- HfSeS (space group P3m1): r²SCAN+rVV10 a-axis lattice thermal conductivity at room temperature (r2SCAN, phonon BTE) 14.42 W/(m·K), κ_lat,b (300 K, BTE, r2SCAN) 14.42 W/(m·K), κL along c at room temperature (r2SCAN-BTE) 2.36 W/(m·K), phonon MFP at 50% of cumulative κL at room temperature from the Boltzmann transport equation with r2SCAN 71.3 nm, isotropic average of the lattice thermal conductivity tensor at room temperature without isotopic disorder (phonon Boltzmann equation, r2SCAN meta-GGA) 10.48 W/(m·K), four-phonon scattering rate of heat-carrying phonons normalized to their total rate at room temperature (Boltzmann equation, r2SCAN functional) 7.0 %
- Y₂GeTe₄ (space group C2/m): r²SCAN+rVV10 a-axis lattice thermal conductivity at room temperature (r2SCAN, phonon BTE) 0.76 W/(m·K), κ_lat,b (300 K, BTE, r2SCAN) 1.00 W/(m·K), κL along c at room temperature (r2SCAN-BTE) 0.75 W/(m·K), phonon MFP at 50% of cumulative κL at room temperature from the Boltzmann transport equation with r2SCAN 10.6 nm, isotropic average of the lattice thermal conductivity tensor at room temperature without isotopic disorder (phonon Boltzmann equation, r2SCAN meta-GGA) 0.86 W/(m·K), four-phonon scattering rate of heat-carrying phonons normalized to their total rate at room temperature (Boltzmann equation, r2SCAN functional) 14.9 %
- LiZn2AlSe4 (space group I-42m): r²SCAN a-axis lattice thermal conductivity at room temperature (r2SCAN, phonon BTE) 10.53 W/(m·K), κ_lat,b (300 K, BTE, r2SCAN) 10.53 W/(m·K), κL along c at room temperature (r2SCAN-BTE) 11.46 W/(m·K), phonon MFP at 50% of cumulative κL at room temperature from the Boltzmann transport equation with r2SCAN 136.1 nm, isotropic average of the lattice thermal conductivity tensor at room temperature without isotopic disorder (phonon Boltzmann equation, r2SCAN meta-GGA) 11.41 W/(m·K), four-phonon scattering rate of heat-carrying phonons normalized to their total rate at room temperature (Boltzmann equation, r2SCAN functional) 14.8 %
- HgBeTe₂ (space group I-42d): r²SCAN a-axis lattice thermal conductivity at room temperature (r2SCAN, phonon BTE) 1.75 W/(m·K), κ_lat,b (300 K, BTE, r2SCAN) 1.75 W/(m·K), κL along c at room temperature (r2SCAN-BTE) 1.59 W/(m·K), phonon MFP at 50% of cumulative κL at room temperature from the Boltzmann transport equation with r2SCAN 130.9 nm, isotropic average of the lattice thermal conductivity tensor at room temperature without isotopic disorder (phonon Boltzmann equation, r2SCAN meta-GGA) 1.70 W/(m·K), four-phonon scattering rate of heat-carrying phonons normalized to their total rate at room temperature (Boltzmann equation, r2SCAN functional) 21.7 %
- Mg₂In₂S₅ (space group P-3m1): r²SCAN+rVV10 a-axis lattice thermal conductivity at room temperature (r2SCAN, phonon BTE) 7.93 W/(m·K), κ_lat,b (300 K, BTE, r2SCAN) 7.93 W/(m·K), κL along c at room temperature (r2SCAN-BTE) 1.34 W/(m·K), phonon MFP at 50% of cumulative κL at room temperature from the Boltzmann transport equation with r2SCAN 35.0 nm, isotropic average of the lattice thermal conductivity tensor at room temperature without isotopic disorder (phonon Boltzmann equation, r2SCAN meta-GGA) 5.79 W/(m·K), four-phonon scattering rate of heat-carrying phonons normalized to their total rate at room temperature (Boltzmann equation, r2SCAN functional) 11.8 %
- BaSrZnP2 (space group Cmc21): r²SCAN+rVV10 a-axis lattice thermal conductivity at room temperature (r2SCAN, phonon BTE) 2.37 W/(m·K), κ_lat,b (300 K, BTE, r2SCAN) 1.09 W/(m·K), κL along c at room temperature (r2SCAN-BTE) 1.47 W/(m·K), phonon MFP at 50% of cumulative κL at room temperature from the Boltzmann transport equation with r2SCAN 20.0 nm, isotropic average of the lattice thermal conductivity tensor at room temperature without isotopic disorder (phonon Boltzmann equation, r2SCAN meta-GGA) 1.65 W/(m·K), four-phonon scattering rate of heat-carrying phonons normalized to their total rate at room temperature (Boltzmann equation, r2SCAN functional) 13.2 %
- Mg4Te3S (space group Pmm2): r²SCAN+rVV10 a-axis lattice thermal conductivity at room temperature (r2SCAN, phonon BTE) 9.53 W/(m·K), κ_lat,b (300 K, BTE, r2SCAN) 7.23 W/(m·K), κL along c at room temperature (r2SCAN-BTE) 6.97 W/(m·K), phonon MFP at 50% of cumulative κL at room temperature from the Boltzmann transport equation with r2SCAN 91.9 nm, isotropic average of the lattice thermal conductivity tensor at room temperature without isotopic disorder (phonon Boltzmann equation, r2SCAN meta-GGA) 8.26 W/(m·K), four-phonon scattering rate of heat-carrying phonons normalized to their total rate at room temperature (Boltzmann equation, r2SCAN functional) 13.8 %
- Li₂SrSiO₄ (space group I-42m): r²SCAN a-axis lattice thermal conductivity at room temperature (r2SCAN, phonon BTE) 5.61 W/(m·K), κ_lat,b (300 K, BTE, r2SCAN) 5.61 W/(m·K), κL along c at room temperature (r2SCAN-BTE) 4.35 W/(m·K), phonon MFP at 50% of cumulative κL at room temperature from the Boltzmann transport equation with r2SCAN 24.5 nm, isotropic average of the lattice thermal conductivity tensor at room temperature without isotopic disorder (phonon Boltzmann equation, r2SCAN meta-GGA) 5.25 W/(m·K), four-phonon scattering rate of heat-carrying phonons normalized to their total rate at room temperature (Boltzmann equation, r2SCAN functional) 6.1 %
- Cs5SnP3 (space group P21/c): r²SCAN a-axis lattice thermal conductivity at room temperature (r2SCAN, phonon BTE) 0.29 W/(m·K), κ_lat,b (300 K, BTE, r2SCAN) 0.28 W/(m·K), κL along c at room temperature (r2SCAN-BTE) 0.28 W/(m·K), phonon MFP at 50% of cumulative κL at room temperature from the Boltzmann transport equation with r2SCAN 9.6 nm, isotropic average of the lattice thermal conductivity tensor at room temperature without isotopic disorder (phonon Boltzmann equation, r2SCAN meta-GGA) 0.28 W/(m·K), four-phonon scattering rate of heat-carrying phonons normalized to their total rate at room temperature (Boltzmann equation, r2SCAN functional) 13.0 %
- GeS (space group Cmcm): r²SCAN+D4 a-axis lattice thermal conductivity at room temperature (r2SCAN, phonon BTE) 14.54 W/(m·K), κ_lat,b (300 K, BTE, r2SCAN) 1.11 W/(m·K), κL along c at room temperature (r2SCAN-BTE) 9.97 W/(m·K), four-phonon scattering rate of heat-carrying phonons normalized to their total rate at room temperature (Boltzmann equation, r2SCAN functional) 34.2 %, phonon MFP at 50% of cumulative κL at room temperature from the Boltzmann transport equation with r2SCAN 28.9 nm, isotropic average of the lattice thermal conductivity tensor at room temperature without isotopic disorder (phonon Boltzmann equation, r2SCAN meta-GGA) 8.90 W/(m·K); vs measured: GeS (Pnma): thermal conductivity = 2 W/(m K) (single crystal, 298 K, approximate)